hexagonal Pd₆HfY in P6₃/mmc, (0001) slab | the study of adsorption in HSE06 (starting from r²SCAN's structures) | adsorption energy of O by HSE06: -0.07 eV
chalcopyrite ZnSiAs₂, (1 1 0) slab | the study of adsorption in HSE06 (starting from r²SCAN+rVV10's structures) | adsorption energy of O by HSE06: 0.36 eV | adsorption energy of S by HSE06: -0.14 eV | adsorption energy of O less that of S by HSE06: 0.50 eV